DFT results

When W3S2 (I4/mmm) is calculated with rVV10, the unit cell volume is 172.1 Å³ and the number of atoms in the cell is 10.
We ran HSE06 hybrid DFT on rhombohedral AgLuS2 (R-3m) and found that its unit cell volume (hexagonal axes, Z = 3) is 310.4 Å³.
We ran DFT (PBEsol) on monoclinic BF16Mg6Rb (C2/m) and found that its unit cell volume (Z = 4) is 1304 Å³ and its volume per atom is 13.58 Å³.
When hexagonal AuBaBi (P6_3/mmc) is calculated with DFT (PBEsol), the unit cell volume (Z = 2) is 189.7 Å³.
When orthorhombic La2O4Sr (Pnma) is calculated with r2SCAN meta-GGA, the unit cell volume (28 atoms) is 466.5 Å³.
We ran PET-OMat-S (machine-learned potential) on IrAu2 (I4/mmm) and found that its unit cell volume (Z = 2) is 100.1 Å³ and its volume per atom is 16.69 Å³.
When rhombohedral BSe (boron monoselenide) (R-3m) is calculated with rev-vdW-DF2, the unit cell volume (hexagonal axes) is 195.6 Å³ and the number of formula units Z is 6.
When cubic BPd (P2_13) is calculated with r2SCAN meta-GGA, the unit cell volume (Z = 4) is 92.00 Å³.